r2SCAN+D4 predicts that (PBrCl2)(PCl3)2(PBr5) (P1) has a unit cell volume of 571.0 Å³, a number of atoms in the cell of 18 and a volume per atom of 31.72 Å³.
DFT-r2SCAN predicts that Y2HgTe4 (Pm) has a unit cell volume of 252.1 Å³ and a number of atoms in the cell of 7.
DFT-r2SCAN predicts that orthorhombic Co10LaY (Pmmm) has a unit cell volume of 171.5 Å³ and a number of formula units Z of 1.
DFT-r2SCAN gives rhombohedral Co6YZr (R3m) a conventional cell volume (hexagonal axes) of 1004 Å³ and a number of formula units Z of 9.
r2SCANh gives trigonal S16SrZn15 (P3m1) a cell volume V (32 atoms) of 653.4 Å³.
DFT-PBEsol predicts that half-Heusler AsCoTi has a cell volume (Z = 4) of 169.8 Å³.
SCAN gives rhombohedral BiS2Tl (R-3m) a unit cell volume (hexagonal axes) of 323.7 Å³ and a number of atoms in the cell of 12.
DFT-r2SCAN predicts that orthorhombic O2Sc2Sr (Pmmn) has a conventional cell volume (30 atoms) of 612.6 Å³ and a volume per atom of 20.42 Å³.
PET-OMAD-S (machine-learned potential) predicts that BaBiO2Br (I4mm) has a conventional cell volume (Z = 2) of 220.3 Å³ and a volume per atom of 22.03 Å³.
OFR2 predicts that cubic CdRh2 (Fd-3m) has a cell volume V (Z = 8) of 383.9 Å³.
DFT-PBEsol gives CuPt-ordered InAs0.5Sb0.5 a unit cell volume (hexagonal axes) of 377.0 Å³ and a number of atoms in the cell of 12.
rVV10 predicts that trigonal Br3Cl3Na2Th (P31m) has a unit-cell volume (Z = 1) of 273.8 Å³.